DFT results

r²SCAN+rVV10 shifted to the HSE06 gap gives SeTeW (space group P-3m1) a calculated onset–gap separation (E_onset − E_gap) of 0.70 eV, a lowest photon energy with direct absorption coefficient α_dir ≥ 10 μm⁻¹ of 1.76 eV, an α at 589 nm (direct transitions only) of 21 per μm and a maximum theoretical PV efficiency for a 0.5-micrometer-thick absorber (direct absorption only) of 14.6 %.
r2SCAN predicts that the lithium lanthanum thorium nitride LiLaTh2N4 (space group Cmcm) has a Vzz at the Li nucleus of 0.20 ×10²¹ V/m², a quadrupole asymmetry parameter for lithium of 0.42, a Li quadrupolar coupling constant CQ (absolute value) of 0.197 MHz, a highest zero-field quadrupole resonance frequency of the Li nuclei of 0.101 MHz, a Vzz at the La nucleus of 10.9 ×10²¹ V/m² and a quadrupole asymmetry parameter for lanthanum of 0.43.
r²SCAN+SOC gives hole carriers in calcium copper oxide CaCu2O2 (space group I4_1/amd) a thermoelectric power at 300 K and a carrier density of 1e+18 cm⁻³ of 630 μV/K, a thermoelectric power at 300 K and a carrier density of 1e+19 cm⁻³ of 433 μV/K, a thermoelectric power at 300 K and a carrier density of 1e+20 cm⁻³ of 241 μV/K and a thermoelectric power at 300 K and a carrier density of 1e+21 cm⁻³ of 87 μV/K.
r²SCAN+rVV10 with HSE06 band edges gives an YPd3(100) (Pm-3m)/PbF4(001) (I4/mmm) stack (remark: this method failed a lab check: a barrier's change between two metals on one substrate) a φBn of 0.04 eV and a φBp of 3.72 eV.
HSE06 predicts that Ba3CaFeO9Ru (space group P3m1) has a calculated energy band gap of 1.63 eV.
r²SCAN shifted to the HSE06 gap gives Rb2CmF6 (space group P-62m) a long-wavelength refractive index of 1.74, a high-frequency dielectric constant of 3.04, a zero-frequency electronic birefringence Δn(0) of 0.257, a birefringence at a wavelength of 589 nm of 0.467 and a lowest photon energy with direct absorption coefficient α_dir ≥ 1 μm⁻¹ of 1.95 eV.
r²SCAN+SOC gives the cesium sodium thorium selenide Cs2Na2ThSe4 (space group C2/m) a r²SCAN bandgap including SOC of 2.54 eV.
PET-OMat-S+D3(BJ) (machine-learned potential) gives Cu4SnGeS6 (space group P1) (1 + 1 superlattice) a ΔHf of -0.39 eV atom⁻¹.
r²SCAN+rVV10 shifted to the HSE06 gap gives C8H17BrN2 (space group P21) a long-wavelength refractive index of 1.65, a high-frequency dielectric constant of 2.72, an index of refraction at 589 nm of 1.67, a zero-frequency electronic birefringence Δn(0) of 0.004, a birefringence at a wavelength of 589 nm of 0.004 and an Abbe's number of 52.
r²SCAN+rVV10 gives the (101) surface of calcium gluconate (C12H22CaO14) (space group C2) (H (out of HO2) termination above O, H, 2 H, 2 O (out of HO2) and H) a surface energy of 0.33 J/m^2.
r2SCAN gives the zirconium nickel aluminum antimonide Zr2Ni2AlSb (space group I-42d) a bulk modulus divided by modulus of rigidity of 1.63, a compressional wave velocity of 5.94 km s⁻¹, a transverse elastic wave velocity vt of 3.45 km s⁻¹, a mean acoustic wave velocity of 3.83 km s⁻¹, a Debye temperature θD of 434 K and a theoretical minimum κL of 1.0 W/m-K.
r2SCAN gives Ba6RhAu2Zn intermetallic (space group R3) a hull distance of 77 meV/atom, a cohesive energy of 3.00 eV atom⁻¹, a crystallographic density Dx of 5.57 g/cm3 and a formation energy per atom including spin-orbit coupling of -0.398 eV atom⁻¹.
r2SCAN predicts that Ba2TiS4 (space group Pnma) has a crystallographic density Dx of 3.83 g/cm3, an E_hull (compound itself excluded from the hull) of -15 meV/atom and a cohesive energy of 5.05 eV atom⁻¹.
HSE06 gives PtCuAu3 intermetallic (space group C2/c) a calculated energy band gap of 0.00 eV.
r²SCAN with HSE06 band edges predicts that interstitial oxygen in scheelite-type calcium tungstate (remark: further charges may be stable) has a N_unpaired (q = +1) of 1, a N_unpaired (q = 0) of 0.00, a N_unpaired (q = -1) of 1 and a N_unpaired (q = -2) of 0.00.
r2SCAN predicts that the lithium barium platinum oxide LiBa2PtO6 (space group Fm-3m) has a hull distance of 16 meV/atom, a cohesive energy of 4.64 eV atom⁻¹, a crystallographic density Dx of 7.12 g/cm3 and a formation energy per atom including spin-orbit coupling of -1.820 eV atom⁻¹.
r²SCAN+SOC gives the platinum selenide PtSe (space group R3m) (+3% biaxial strain in (0001), no Poisson relaxation) a density of states N(E) averaged over approximately EF ± 0.2 eV of 0.484 states/eV per atom, a strain energy of 27.60 meV/atom and an average in-plane stress (tensile positive) of 6.964 GPa.
r2SCAN gives the scandium hafnium sulfide Sc2HfS5 (space group Cmcm) a cohesion energy calculated with SO coupling of 5.56 eV atom⁻¹.
vdW-DF-C09 gives a (100)-oriented film of Sc2Au2Zn3 intermetallic (≈9-Å-thick layer with the outermost Au substituted by Pt, indices in the ordered crystal's lattice basis) a density of states N(E) averaged over approximately EF ± 0.2 eV of 0.550 states/eV per atom.
r²SCAN+rVV10 gives InGaP2(001) (P-4m2) [zincblende (100)]/ZnSnAs2(100) (I-42d), lattice match 4 (remark: not checked against measurements) a valence band offset (film relative to the substrate) of -0.45 eV and a conduction band offset (film relative to the substrate) of 0.65 eV.
r²SCAN+U gives the calcium lanthanum iron oxide CaLa3Fe4O12 (space group Pm) an elastic stiffness C44 of 96.3 GPa, an elastic stiffness C55 of 79.3 GPa, an elastic stiffness C66 of 87.4 GPa, an elastic stiffness C15 of -4.1 GPa, an elastic stiffness C25 of 10.9 GPa and an elastic stiffness C35 of -3.9 GPa.
r2SCAN predicts that Y2Cu4Zn5 intermetallic (space group Immm) has a hyperbolic window width of 0.00 eV and an average interband ε₂ between 800 and 2500 nm of 50.
r²SCAN+U gives the potassium iron chloride KFeCl3 (space group Pnma) (T = 300 K) a median vg (heat carriers, lowest-κ direction) of 1.7 km s⁻¹ and a median lifetime of heat-carrying phonons along the direction of lowest thermal conductivity of 5.5 ps.
r2SCAN gives the lanthanum copper oxide LaCu2O4 (space group C2/c) (T = 600 K) a phonon frequency below which 50% of the heat is carried for a grain size of 100 nm of 73 cm-1 and a phonon frequency below which 90% of the heat is carried for a grain size of 100 nm of 204 cm-1.